Computed values

Q: What does r²SCAN+U give for garnet-type Mo2Lu3Li3O12 (temperature: 300)?
A: The lattice thermal conductivity in its best direction at 300 K by the Boltzmann equation in r2SCAN+U is 1.61 W/(m K), the mean lattice thermal conductivity with one isotope of each element at 300 K by the Boltzmann equation in r2SCAN+U is 1.67 W/(m K), the share of the heat-carrying phonons' scattering that is by four-phonon collisions at 300 K by the Boltzmann equation in r2SCAN+U is 11.2 %, the free path beyond which half of the heat is carried at 300 K by the Boltzmann equation in r2SCAN+U is 9.4 nm, the lattice thermal conductivity along a at 300 K by the Boltzmann equation in r2SCAN+U is 1.61 W/(m K) and the lattice thermal conductivity along b at 300 K by the Boltzmann equation in r2SCAN+U is 1.61 W/(m K).

Q: What does DFT (r2SCAN) give for Pd7La in Fm-3m, No. 225?
A: The shear modulus is 38.9 GPa, the Young's modulus is 107 GPa, the Poisson ratio is 0.38, the density is 11.1 g/cm³, the hydrostatic bulk modulus is 146 GPa and the universal anisotropy index is 2.1.

Task: estimate the r²SCAN+DMFT at 600 K with a fixed double counting result for Ga3Co2Mn in P4/mmm, No. 123 (double counting: fixed, kelvin: 600).
Answer: magnetic ions' share of the states at the poorer edge of the gap by DMFT, taken as 0 if there is no gap or a wide band sets it 0.00 %

Task: estimate the HSE06 with spin–orbit coupling result for the junction between Ga0.0625Al0.9375N and Al0.875In0.125N, coherently strained to (0001)-oriented GaN.
Answer: electron barrier from the first layer into the second -0.610 eV, computed first layer's gap 4.930 eV and computed second layer's gap 4.338 eV

Q: What does r²SCAN+rVV10 give for Pm-3m ScRh3(110) on Ia-3 Dy2O3(110)?
A: The shortest distance across is 2.06 Å and the interface dipole is 1.82 eV.

Task: estimate the DFT (r2SCAN) result for CuCeLiP2 in P3m1, No. 156.
Answer: electrons per atom (filled shells, Ce 5d) 2.4, electrons per atom (filled shells, Ce 4f) 1.0, band centre from the valence band top (filled shells, Ce 4f) -0.69 eV, electrons per atom (filled shells, Cu 3d) 9.7, band centre from the valence band top (filled shells, Cu 3d) -2.44 eV and electrons per atom (filled shells, P 3p) 4.0

Task: estimate the hybrid DFT (HSE06) result for TaIrBa2O6 in Fm-3m, No. 225.
Answer: electronic permittivity 5.31, refractive index 2.30, birefringence 0.000, reflectance below the gap 0.156 and electronic polarisability 18.8 Å³ per formula unit

Q: What does DFT (r2SCAN) give for SnCu2S2 in Pm, No. 6?
A: The volume is 19.9 Å³ per atom.

Q: What does DFT (r2SCAN) give for InKP2O7 in P21/c, No. 14?
A: The energy above hull is 0.0 meV/atom, the cohesive energy is 5.11 eV/atom and the density is 3.45 g/cm³.

Q: What does r²SCAN shifted to the HSE06 gap give for Mn2Sr3N4 in Pnna, No. 52?
A: The refractive index at long wavelengths is 2.88, the electronic permittivity is 8.30, the refractive index at 589 nm is 2.90, the birefringence at long wavelengths is 0.529, the birefringence at 589 nm is 0.582 and the onset of direct absorption at 1 per μm is 1.47 eV.

Task: estimate the DFT (r2SCAN) result for Cu4Mg2CaSr in P4/mmm, No. 123 (uniaxial [100] strain of +1%).
Answer: volume 19.8 Å³ per atom

Q: What does DSH give for C10H8N2S2 in P21/c, No. 14?
A: The computed band gap is 5.05 eV.

Q: What does r²SCAN+rVV10 give for orthorhombic TcF6?
A: The formation energy is -2.18 eV per atom.

Task: estimate the r²SCAN with HSE06 band edges result for a missing oxygen atom (v(O)) in ZnCdO2 in Pna21, No. 33 (Wyckoff site 4a, (x, y, z) = (0.06, 0.61, 0.36), atomic chemical potentials minimizing the defect formation energy) (remark: further charges may be stable).
Answer: formation energy with Fermi level at valence band top (charge +2) -1.83 eV, formation energy with Fermi level at valence band top (charge +1) -0.54 eV and formation energy with Fermi level at valence band top (charge 0) 0.61 eV

Task: estimate the DFT (PBEsol) result for Al6Hf2Y in P6/mmm, No. 191.
Answer: lowest optical phonon at the zone centre (negative if imaginary) 89.81 cm⁻¹

Task: estimate the r²SCAN+U result for TiNiO3 in P1, No. 1.
Answer: electron effective mass 17.00 electron masses

Task: estimate the DFT (r2SCAN) result for the (001) surface of Ag2S2O7 in P-1 (ending in O over Ag, from the bulk band edges).
Answer: surface electron affinity 3.71 eV

Q: What does r²SCAN+rVV10 shifted to the HSE06 gap give for LaCeBr6 in Amm2?
A: The onset of direct absorption at 1 per μm is 4.77 eV, the computed onset above band gap is 0.96 eV, the onset of direct absorption at 10 per μm is 6.41 eV, the direct absorption at 589 nm is 0.00 per μm and the efficiency of an ideal solar cell 0.5 μm thick by direct absorption is 0.0 %.

Task: estimate the r²SCAN+rVV10 result for P4/nmm BaHfN2(001) on F-43m GaP(110).
Answer: work of separation 0.43 J/m², shortest distance across 3.26 Å and interface dipole -1.91 eV

Task: estimate the DFT (r2SCAN) result for Sc2BaGe3O10 in P21/m, No. 11.
Answer: energy above hull 0.0 meV/atom, cohesive energy 5.83 eV/atom and density 4.73 g/cm³

Task: estimate the hybrid DFT (HSE06) result for the Zn2MoO7Te (101) surface in P21, No. 4 (O-terminated, with OTe, MoO, 2 O, ZnO2 and Zn beneath, from the bulk band edges).
Answer: surface ionization energy 8.43 eV

Q: What does r²SCAN+rVV10 shifted to the HSE06 gap give for TbPm2Cs3Se6 in C2/m, No. 12 (remark: 4f levels left out)?
A: The onset of direct absorption at 1 per μm is 3.17 eV, the computed onset above band gap is 0.62 eV, the onset of direct absorption at 10 per μm is 3.28 eV, the direct absorption at 589 nm is 0.00 per μm and the efficiency of an ideal solar cell 0.5 μm thick by direct absorption is 2.4 %.

Q: What does DFT (r2SCAN) give for the (110) surface of CaSiO3 in Imma?
A: The surface energy is 1.43 J/m².

Q: What does rVV10 give for Sb3AsS6 in Pmc21?
A: The formation energy is -0.35 eV per atom.

Q: What does DFT (r2SCAN) give for Zn2PbO3 in Immm, No. 71 (pressurized to 2.5 GPa) (remark: doubtful)?
A: The hole mass (harmonic mean over directions) is 0.874 m_e.

Task: estimate the r²SCAN+rVV10 result for CeCs2Se2Cl2 in I4/mmm, No. 139.
Answer: hole mass (in the ab plane) 0.38 m_e

Q: What does DFT (r2SCAN) give for ZnAu3Pd2 in P-1, No. 2?
A: The plasma frequency is 6.32 eV, the rms Fermi velocity is 8.90 ×10⁵ m/s, the resistivity times mean free path is 11.5 ×10⁻¹⁶ Ω m², the lowest plasma frequency is 5.77 eV, the highest plasma frequency is 6.96 eV and the resistivity times mean free path along best axis is 9.83 ×10⁻¹⁶ Ω m².

Task: estimate the DFT (r2SCAN) result for LaRh2GeBi in P4/nmm, No. 129.
Answer: colour CIELAB (L*) 71, colour CIELAB (a*) 0.00, colour CIELAB (b*) 0.00 and colour CIELAB (C*) 0.00

Task: estimate the DFT (PBEsol) result for GaAgC4N4 in P-43m, No. 215.
Answer: lowest optical phonon at the zone centre (negative if imaginary) 45.09 cm⁻¹, mean electronic relative permittivity 2.413, long-wavelength refractive index (mean over directions) 1.553 and birefringence (extraordinary less ordinary index) 0.000

Q: What does DFT (r2SCAN) give for Ga2Rh3Sc2 in C2/m, No. 12?
A: The interband ε2 (0.5 eV) is 33, the interband ε2 (0.75 eV) is 33, the interband ε2 (1 eV) is 29, the interband ε2 (1.25 eV) is 28, the interband ε2 (1.5 eV) is 23 and the interband ε2 (2 eV) is 19.

Task: estimate the r²SCAN+rVV10 result for Tl6SiCS7 in R3, No. 146.
Answer: density 6.14 g/cm³, energy above competing phases 88 meV/atom and cohesive energy 3.59 eV/atom

Task: estimate the DFT (r2SCAN) result for Pt3Ta in P63/mmc, No. 194.
Answer: computed band gap 0.00 eV